Simulation summary

We ran DFT-HSE06 on NaAc(CO3)2 [Pmc21] and found that its theoretical band gap is 6.71 eV. When MgFe6Ge6 [P6/mmm] is calculated with DFT-r2SCAN, the mean Bader charge (Mg) is 1.66 e, the mean Bader charge (Fe) is 0.14 e and the mean Bader charge (Ge) is -0.41 e. We ran DFT-r2SCAN on Y4Ni2InGe4 [C2/m] and found that its resistivity times mean free path along worst axis is 43.8 ×10⁻¹⁶ Ω m². We ran r2SCAN+rVV10 on K3Ag3Sb2 [R-3m] and found that its volume is 30.1 Å³ per atom. We ran r2SCAN+rVV10 on Zn3Si4O10(OH)2 [P-1] and found that its volume is 10.7 Å³ per atom. We ran DFT-r2SCAN on Li4TlSbO6 [C2] and found that its theoretical band gap is 2.68 eV. When Zr2Pd9Ag [P4/mmm] is calculated with DFT-r2SCAN, the elastic constant (C11) is 227 GPa, the elastic constant (C12) is 144 GPa, the elastic constant (C13) is 142 GPa, the elastic constant (C33) is 225 GPa, the elastic constant (C44) is 88.6 GPa and the elastic constant (C66) is 92.0 GPa. When Sc11Ru4 [Fm-3m] is calculated with DFT-r2SCAN, the elastic constant (C11) is 138 GPa, the elastic constant (C12) is 77.1 GPa and the elastic constant (C44) is 19.9 GPa. When Ti3Cr3Ge2Si [P-62m] is calculated with DFT-r2SCAN, the net moment is 0.54 μB per atom. We ran DFT-PBEsol on a Hf substitutional on Ba (Hf_Ba) (site 1 of 3) in Ba5Ta4O15 [P-3m1] (1-in-5 replacement) and found that its substitution energy is 4.00 eV. When MgTiNiRh [F-43m] is calculated with DFT-r2SCAN, the net moment is 0.10 μB per atom. We ran r2SCAN+U+rVV10 on cobalt hydroxide fluoride (Co(OH)F) [R3m] and found that its field gradient Vzz (F) is -0.39 ×10²¹ V/m² and its field gradient's asymmetry (F) is 0.00. We ran DFT-PBEsol on Co2Pt7 [P-31m] (cell parameters taken from Rh2Pt7) and found that its mean distance to the nearest neighbour is 2.682 Å and its mean distance from the Co site to its 12 nearest neighbours is 2.716 Å. We ran HSE06 with spin–orbit coupling on negative charge carriers (e⁻) in CaInBr3 [Cmcm] and found that its highest power factor over relaxation time (300 K) is 12 ×10¹⁰ W/(m K² s), its highest power factor over relaxation time (600 K) is 28 ×10¹⁰ W/(m K² s) and its highest power factor over relaxation time (900 K) is 40 ×10¹⁰ W/(m K² s). When In2Ga5P3As4 [R3m] is calculated with PET-OMat-S (machine-learned potential), the volume is 24.1 Å³ per atom. When Rh3PtCu4 [P2/m] (12 GPa) is calculated with PET-OMat-S (machine-learned potential), the volume is 12.6 Å³ per atom.